Task: estimate the DFT-r2SCAN result for CaScAlSiO6 in C2.
Answer: largest Pockels coefficient 0.74 pm/V, largest n3r 4.21 pm/V and largest n3r over the permittivity along the field 0.45 pm/V